First-principles data

* KLa(CO3)2 in P-42_1m: r2SCAN cell volume V 326.8 Å³, number of formula units Z 2
* CuNiZn2 in P4/mmm: LDA cell volume V (4 atoms) 45.37 Å³, volume per atom 11.34 Å³
* Dy2W3O12 in R-3c: r2SCAN cell volume V (hexagonal axes, 102 atoms) 2235 Å³, volume per atom 21.91 Å³
* In7NP3As3 in R3m: GFN1-xTB (tight binding) cell volume V (hexagonal axes, 42 atoms) 1077 Å³
* Hg4STe3 in P3m1: PET-MAD-S 1.6 (machine-learned potential) cell volume V 265.4 Å³, number of formula units Z 1
* HgIn2Te3Se in Cm: mBEEF cell volume V (Z = 2) 494.7 Å³
* zircon-type ScVO4 in I41/amd: HSE06 cell volume V 279.9 Å³, number of formula units Z 4, volume per atom 11.66 Å³
* TiSnS3Se in P3m1: PBE+D3(BJ) cell volume V (6 atoms) 124.5 Å³
* Hg2SSe in P3m1: Stillinger-Weber (force field) cell volume V 212.5 Å³, number of atoms in the cell 8
* Ag3PdGaO4 in C2/m: r2SCAN cell volume V (108 atoms) 1423 Å³, volume per atom 13.18 Å³
* Pb2SnHf3O9 in P-3m1: r2SCAN cell volume V (Z = 1) 211.8 Å³
* Y2CrO4 in Immm: r²SCAN+U cell volume V (Z = 2) 201.0 Å³, volume per atom 14.36 Å³